First-principles data

Task: estimate the DFT (r2SCAN) result for Ca₅Mg₂Ga (Pbam, no. 55).
Answer: unsigned quadrupole coupling constant (QCC) of Ga 18.3 MHz and highest Ga NQR frequency 9.14 MHz

Task: estimate the r2SCAN+U+rVV10 result for Rb₂CuCl₃F (Amm2, no. 38).
Answer: unsigned quadrupole coupling constant (QCC) of Cu 40.1 MHz, highest Cu NQR frequency 20.3 MHz, principal component of the electric field gradient at the fluorine site 9.50 ×10²¹ V/m² and (V_xx − V_yy)/V_zz at the F site 0.43

Task: estimate the DFT (r2SCAN) result for LaInTeO₆ (P3̄1c, no. 163).
Answer: unsigned quadrupole coupling constant (QCC) of In 126 MHz, highest In NQR frequency 20.9 MHz, principal component of the electric field gradient at the tellurium site 1.96 ×10²¹ V/m², (V_xx − V_yy)/V_zz at the Te site 0.00, principal component of the electric field gradient at the oxygen site 10.1 ×10²¹ V/m² and (V_xx − V_yy)/V_zz at the O site 0.61

Q: What does DFT (r2SCAN) give for K₂O₂ (potassium peroxide) (Cmce, no. 64)?
A: The unsigned quadrupole coupling constant (QCC) of O is 18.5 MHz and the highest O NQR frequency is 5.55 MHz.

Task: estimate the r2SCAN+rVV10 result for Rb₂NaTlCl₆ (P2₁/c, no. 14).
Answer: unsigned quadrupole coupling constant (QCC) of Na 0.223 MHz, highest Na NQR frequency 0.119 MHz, principal component of the electric field gradient at the thallium site 0.99 ×10²¹ V/m² and (V_xx − V_yy)/V_zz at the Tl site 0.52

Task: estimate the r2SCAN+rVV10 result for RbErZnS3 (Cmcm).
Answer: unsigned quadrupole coupling constant (QCC) of Zn 13.4 MHz and highest Zn NQR frequency 4.01 MHz

Task: estimate the DFT (r2SCAN) result for Mg₂TaAlB₈ (P6/mmm, no. 191).
Answer: unsigned quadrupole coupling constant (QCC) of Ta 743 MHz, highest Ta NQR frequency 159 MHz, principal component of the electric field gradient at the aluminum site 0.12 ×10²¹ V/m², (V_xx − V_yy)/V_zz at the Al site 0.00, unsigned quadrupole coupling constant (QCC) of Al 0.442 MHz and highest Al NQR frequency 0.133 MHz

Task: estimate the DFT (r2SCAN) result for V2CuSn (P4/mmm).
Answer: unsigned quadrupole coupling constant (QCC) of Cu 26.5 MHz, highest Cu NQR frequency 13.3 MHz, principal component of the electric field gradient at the tin site -11.0 ×10²¹ V/m² and (V_xx − V_yy)/V_zz at the Sn site 0.00